Q: What does r2SCAN give for TcP3 (space group Pnma)?
A: The m_h* (Fröhlich model) is 0.86 m₀ and the electron Fröhlich mass is 0.84 m₀.

Task: estimate the r2SCAN result for Sr2ScSbO6 (space group P21/c).
Answer: m_h* (Fröhlich model) 3.0 m₀ and electron Fröhlich mass 0.64 m₀

Task: estimate the r2SCAN result for monoclinic aluminum niobate.
Answer: m_h* (Fröhlich model) 4.2 m₀ and electron Fröhlich mass 2.1 m₀